DFT results

Formula  Space group  Functional  Result
delafossite CuGaO2  -  r²SCAN+rVV10  cell volume V (hexagonal axes) 129.5 Å³; number of formula units Z 3; volume per atom 10.79 Å³
NH4FeS2  C2/m, No. 12  r²SCAN+rVV10  cell volume V (32 atoms) 393.9 Å³; volume per atom 12.31 Å³
Ga5As3Sb2  R3m, No. 160  PET-MAD-S 1.6+D3(BJ) (machine-learned potential)  cell volume V (hexagonal axes) 744.3 Å³; number of formula units Z 3
CoPd  P4/mmm  MACE-MPA-0 (machine-learned potential)  cell volume V 26.82 Å³; number of atoms in the cell 2
BiGaO3  P4mm  HSE06+D3  cell volume V (Z = 1) 63.56 Å³
TaPt  P4/mmm, No. 123  rMS-RPBEl  cell volume V 31.85 Å³; number of atoms in the cell 2
Ag3O2(CO3)2  P21/c, No. 14  r²SCAN  cell volume V (26 atoms) 345.8 Å³; volume per atom 13.30 Å³
GeSi2  Imma, No. 74  r²SCAN  cell volume V (12 atoms) 251.0 Å³; volume per atom 20.91 Å³
MgAuPdZn  F-43m, No. 216  r²SCAN  cell volume V 248.5 Å³; number of atoms in the cell 16
Bi2Pd3RhO8  P-1, No. 2  r²SCAN  cell volume V 177.5 Å³; number of atoms in the cell 14
ordered In0.8Ga0.2As0.2Sb0.8  Cm, No. 8  r²SCAN  cell volume V 649.3 Å³; number of atoms in the cell 20; volume per atom 32.47 Å³
IrPt14CuSi8  P-42m, No. 111  OFR2  cell volume V (Z = 1) 363.1 Å³